{"compound": "stannite Cu2GeHgS4", "space_group": "I-42m, #121", "system": "Sb_Ge, growth conditions most conducive to defect formation", "method": "r2SCAN with HSE06 band edges", "defect formation energy E^f for a mid-gap Fermi level [eV]": 1.03}
{"compound": "AlCu5Sc6", "space_group": "Cmmm, #65", "method": "r2SCAN", "volume-normalised absorption cross-section of a small spherical particle in water over 400–700 nm [μm²/μm³]": 22, "volume-normalised absorption cross-section of a small spherical particle in water over 700–1350 nm [μm²/μm³]": 9.5}
{"compound": "TaN(10-11) (P-62m)/Cu3TaSe4(110) (P-43m)", "method": "r2SCAN+rVV10", "remark": "this method failed a lab check: work of separation", "work of interfacial separation [J/m2]": 1.27}
{"compound": "C3Hf5N3Zr", "space_group": "Amm2, #38", "method": "MACE-MPA-0 (machine-learned potential)", "ΔE_f [eV/atom]": -1.47}
{"compound": "alpha-quartz silica", "space_group": "P3221, #154", "system": "(V_O + Al_Si) complex", "method": "HSE06", "total spin moment for q = +1 [μ_B]": 0, "total spin moment for q = -1 [μ_B]": 0}
{"compound": "In(101) on Ta-terminated ε-TaN-type TaN(0001)", "method": "r2SCAN+rVV10", "work of separation (WoS) [J/m2]": 3.52, "adhesion energy W_ad (capped at twice the metal's surface energy) [J/m2]": 1.03, "wetting angle [degrees]": 0, "interfacial separation [Å]": 2.08}
{"compound": "As2Ba2O8Sr", "space_group": "R-3m, #166", "method": "r2SCAN", "V/N [Å³/atom]": 15.3}
{"compound": "W7MoSe16", "space_group": "P-6m2", "system": "neutral W vacancy, site 1a at 0 0 0, W-rich", "method": "r2SCAN+rVV10", "net magnetic moment change Δμ [μ_B]": 0.0}
{"compound": "Ir2MgY2", "space_group": "Immm, #71", "method": "r2SCAN", "single-crystal elastic constant C44 [GPa]": 27.7, "single-crystal elastic constant C55 [GPa]": 47.3, "single-crystal elastic constant C66 [GPa]": 24.6}
{"compound": "ordered Ba0.5Sr1.5Pb", "space_group": "Pmc21, #26", "method": "r2SCAN", "ΔE_f [eV/atom]": -0.73}
{"compound": "InNScZr2", "space_group": "P4/mmm, #123", "method": "r2SCAN", "R at λ = 450 nm [%]": 56, "R at λ = 550 nm [%]": 55, "R at λ = 633 nm [%]": 47, "R at λ = 650 nm [%]": 46}
{"compound": "LuMg3", "space_group": "Fm-3m, #225", "method": "PBEsol", "lowest zone-centre optic mode frequency (negative when imaginary) [1/cm]": 155.8}
{"compound": "As2BaIn2O7", "space_group": "R32, #155", "method": "r2SCAN", "E_above_hull [meV/atom]": 138, "cohesive energy [eV/atom]": 4.49, "ρ [g/cm³]": 4.32}
{"compound": "strontium subnitride (Sr2N)", "space_group": "Fd-3m, #227", "method": "r2SCAN+rVV10", "remark": "metallic, and in good metals electrons carry most of the heat", "Pugh's ratio B/G": 1.93, "longitudinal elastic wave velocity (v_l) [km s⁻¹]": 4.01, "v_t [km s⁻¹]": 2.22, "v_m [km s⁻¹]": 2.47, "characteristic Debye temperature Θ [K]": 242, "minimum lattice thermal conductivity κ_min [W/m·K]": 0.51}
{"compound": "AuLi2Sb", "space_group": "F-43m, #216", "method": "r2SCAN", "volume-normalised absorption cross-section of a small spherical particle in water over 400–700 nm [μm²/μm³]": 11, "volume-normalised absorption cross-section of a small spherical particle in water over 700–1350 nm [μm²/μm³]": 5.2}
{"compound": "Br6CaLiY", "space_group": "P-31c, #163", "system": "V_Br", "method": "HSE06", "(+/0) thermodynamic transition level above the valence band edge [eV]": 4.27, "(+/0) thermodynamic transition level below the conduction band edge [eV]": 0.95, "(0/−) thermodynamic transition level above the valence band edge [eV]": 4.75, "(0/−) thermodynamic transition level below the conduction band edge [eV]": 0.47}